Task: estimate the DFT-HSE06 result for monoclinic BaCeTcN₄ in #11.
Answer: computed direct gap Eg^dir 1.93 eV

Q: What does DFT-HSE06 give for Gd3Al5O12 in Ia-3d?
A: The computed direct gap Eg^dir is 5.99 eV.
In the lab, it shows an optical gap of 5.87 eV (garnet, UV/vis absorption).

Task: estimate the DFT-HSE06 result for CaCrH5 in Pnma.
Answer: computed direct gap Eg^dir 1.07 eV

Q: What does DFT-HSE06 give for PbS in P63/mmc?
A: The computed direct gap Eg^dir is 0.58 eV.
Experimentally, PbS (rocksalt, Fm-3m) has a smallest direct gap of 0.41 eV (300 K, direct).